First-principles data

Calculations on Ca2 Hf1 N4 Sn1 in #12 with TASK yield a calculated excess of the least direct gap over the band gap in TASK of 0.38 eV.

Calculations on Li2CaGeO4 in I-42m with TASK yield a calculated excess of the least direct gap over the band gap in TASK of 0.14 eV.